Simulation summary

| crystal | symmetry | system | theory | remark | result | experiment |
|---|---|---|---|---|---|---|
| monoclinic YSc5N6 | #12 | yttrium-site promethium (Pm_Y), defect formation energy minimized over growth conditions | r2SCAN with HSE06 band edges | - | defect formation energy with EF halfway between the VBM and CBM 0.69 eV | - |
| monoclinic Sc4AsPS2 | #10 | - | r²SCAN | - | real permittivity ε′ at 633 nm 5.1; imaginary part of the dielectric function at 633 nm 4.7 | - |
| monoclinic LaIn3S6 | #11 | 300 K | r²SCAN | - | cubic force at classical thermal amplitudes (% of harmonic) 19; percentage contribution of four-phonon processes to the scattering of heat-carrying phonons 9; coherences' conductivity κC as a percentage of total lattice thermal conductivity 22 | - |
| tetragonal CaRhSn3 | #107 | 119Sn Mössbauer effect | r²SCAN | - | average isomer shift relative to CaSnO3 or SnO2 2.12 mm/s | - |
| cubic Y2O3 | - | pair made of an yttrium-site vacancy and yttrium-site zirconium (V_Y–Zr_Y) | HSE | at or just beyond a band edge in HSE06 | (-3/-2) defect level above the top of the valence band 5.81 eV; (-3/-2) defect level below the bottom of the conduction band -0.15 eV | - |
| CuAl0.75Ga0.25Se2 | #122 | randomly mixed alloy | HSE | - | calculated energy gap including spin-orbit interaction 1.96 eV; calculated band-gap bowing 0.35 eV | - |
| amorphous Ge42Si22Te36 | - | - | r2SCAN+rVV10 | a learned potential made the glass | constant-volume specific heat (harmonic approximation, 500 K) 0.293 kJ/(kg K); constant-volume specific heat (harmonic approximation, 600 K) 0.296 kJ/(kg K) | - |
| tetragonal TiRhCuSi2 | #119 | in the unit cell of ZrRhCuSi2 | HSE12 | - | calculated band gap Eg 0.00 eV | - |
| cubic ThAl2 | #227 | - | r²SCAN | - | shear modulus 58.2 GPa; Young's modulus E 142 GPa; Poisson ratio 0.22; crystallographic density Dx 7.32 g/cm³; bulk modulus B 85.5 GPa; universal anisotropic index 0.24 | ThAl2 (AlB2 type, P6/mmm): density 6.85 g/cm³ (powder, X-ray density) |
| NaCa2LaS4 | P2/m | - | r²SCAN | - | electronic band gap at the r2SCAN level without SOC 2.05 eV | - |
| monoclinic Sc3Zn2Ga4 | #12 | - | r²SCAN | - | CIELAB lightness L* 75; redness (a*) 1; color parameter b* 2; C*ab 2 | - |
| orthorhombic Sr3La2Sb4 | #19 | - | r²SCAN | - | calculated direct gap Eg^dir 0.65 eV | - |
| orthorhombic Ba5Ru2O10 | #20 | - | r²SCAN | - | phonon free energy Fph(50 K) 50 meV atom⁻¹; phonon free energy Fph(100 K) 47 meV atom⁻¹; phonon free energy Fph(200 K) 32 meV atom⁻¹; phonon free energy Fph(298 K) 8 meV atom⁻¹; phonon free energy Fph(600 K) -105 meV atom⁻¹; phonon free energy Fph(1000 K) -311 meV atom⁻¹ | - |
| CaB4O6F2 | P-1 | holes | r2SCAN+SOC | The holes are so heavy that they may hop rather than move in bands, which the calculation assumes | Seebeck coefficient α for a doping density of 1e+18/cm³ at 600 K 822 uV/K; Seebeck coefficient α for a doping density of 1e+19/cm³ at 600 K 624 uV/K; Seebeck coefficient α for a doping density of 1e+20/cm³ at 600 K 425 uV/K; Seebeck coefficient α for a doping density of 1e+21/cm³ at 600 K 221 uV/K | - |
| La3NbO4S3 | Pna21 | - | r²SCAN | - | electron effective mass me* along the c direction 14 m_0; electron effective mass along the a axis 17 m_0; electron effective mass along b 17 m_0 | - |
| Ca2MnSnCl8 | P2/m | - | r2SCAN+U+rVV10 | - | mean net atomic charge of Ca from Bader analysis 1.60 e; mean net atomic charge of Mn from Bader analysis 1.48 e; mean net atomic charge of Sn from Bader analysis 1.38 e; mean net atomic charge of Cl from Bader analysis -0.76 e | - |